DFT results

compound; symmetry; case; functional; remark; result
intermetallic Co2RhSn3; Cmmm, #65; 119Sn Mössbauer spectrum; r2SCAN; -; site-averaged isomer shift δIS (CaSnO3 or SnO2 reference) 1.77 mm/s
Sr2YPdO6; P21/c; -; r2SCAN; -; "mean Bader effective charge QB of Sr 1.62 e; mean Bader effective charge QB of Y 2.17 e; mean Bader effective charge QB of Pd 1.66 e; mean Bader effective charge QB of O -1.18 e"
MgLa2GaN (magnesium lanthanum gallium nitride); P4/mmm, #123; -; r2SCAN; -; cell volume per atom 22.8 A^3/atom
CsCr3F9; P6/mmm; -; r²SCAN+U; -; "ε″ (interband, 3 eV) 0.03; ε″ (interband, 5 eV) 0.08"
La5YAl2C2; I4/mmm; -; PET-OMat-S (machine-learned potential); doubtful: the cell and its end members may not have kept one structure; mixing enthalpy with respect to Pm-3m Y3AlC and Pm-3m La3AlC 15.89 meV atom⁻¹
Ca3SbN; P63/mmc; -; r²SCAN+rVV10; -; "ρ 3.68 g/cc; ΔE vs. competing phases 24 meV atom⁻¹; atomisation energy per atom 4.16 eV atom⁻¹"
I6 Sb1 Sr1 Tl1; P312, #149; -; r²SCAN+rVV10; -; "energy above the convex hull 47 meV atom⁻¹; atomisation energy per atom 2.69 eV atom⁻¹; ρ 4.78 g/cc; heat of formation with spin-orbit effects included -0.901 eV atom⁻¹"
SrCaGe(001) with a Sn(110) overlayer; -; -; r²SCAN+rVV10; -; "shortest nearest-neighbour distance across the interface 2.71 Å; interfacial dipole shift 2.14 eV"
intermetallic CaNi4Sn12; Im-3, #204; -; r2SCAN; -; "plasma frequency ωp 3.45 eV; root mean square (RMS) electron velocity on the Fermi surface 4.94 ×10⁵ m/s; resistivity–mean free path product (ρλ) 22.2 ×10⁻¹⁶ Ω m²"
Ta2Ru5As; Pbam; -; r2SCAN; -; "ε″ (interband, 3 eV) 37; ε″ (interband, 5 eV) 17"
Ba3Ru2O9 (barium ruthenium oxide); R-3c, #167; -; r2SCAN; -; "ρ 6.26 g/cc; ΔE vs. competing phases -18 meV atom⁻¹; atomisation energy per atom 5.20 eV atom⁻¹; electronic density of states at the Fermi level N(EF) 0.48 per eV per atom"
CdInSbSe; R3m; -; r²SCAN+D3(BJ)-ATM; doubtful: the gap is so narrow that the bands may be crossed or inverted; theoretical E_gap 0.14 eV